Calculations on La3GaTe2 (C2/m) (temperature: 300, mass of: Te, mass: 50.0) with Boltzmann equation in r²SCAN, with Te's mass set to 50 (remark: without scattering by electrons; metallic, and in good metals electrons carry most of the heat; the lattice part leaves out scattering by electrons, so may be too high) yield a r2SCAN lattice thermal conductivity κ$_{lat}$ in the b direction at 300 K from the Boltzmann transport equation with one element's mass altered of 7.51 W/m·K and a κ$_{ph}$ ∥ c (300 K, phonon BTE, DFT-r2SCAN, modified mass for one element) of 8.08 W/m·K.

Calculations on Al$_4$MnCdS$_8$ (#81) (temperature: 300, mass of: Cd, mass: 65.4) with Boltzmann equation in r²SCAN+rVV10, with Cd's mass set to 65.4 (remark: without scattering by spins) yield a r2SCAN lattice thermal conductivity κ$_{lat}$ in the b direction at 300 K from the Boltzmann transport equation with one element's mass altered of 7.84 W/m·K and a κ$_{ph}$ ∥ c (300 K, phonon BTE, DFT-r2SCAN, modified mass for one element) of 7.92 W/m·K.